First-principles data

| compound | space group | functional | remark | computed whole band gap of the insulating spin [eV] |
|---|---|---|---|---|
| Tl$_3$U$_3$VS$_8$ | R$\bar{3}$m | r2SCAN+rVV10 | - | 2.54 |
| quadruple perovskite PrCu3Mn4O12 | Im-3 | r2SCAN+U | 4f levels left out | 2.02 |
| Rb3Pd2O4 | Cmcm | r²SCAN | - | 2.39 |
| MgMnAsO$_6$ | P$\bar{3}$1c | r2SCAN+U | - | 3.20 |